## Ba-Ni-Ir compound Ba₂Ni₂Ir (R3̄m, no. 166)
r2SCAN+rVV10 results
plasma energy: 3.08 eV
rms Fermi velocity ⟨v_F²⟩^(1/2): 4.49 ×10⁵ m/s
interconnect figure of merit ρλ: 23.8 ×10⁻¹⁶ Ω m²
minimum plasma frequency: 1.47 eV
ω_p,max: 3.62 eV
resistivity scaling figure of merit ρλ for the best axis: 17.1 ×10⁻¹⁶ Ω m²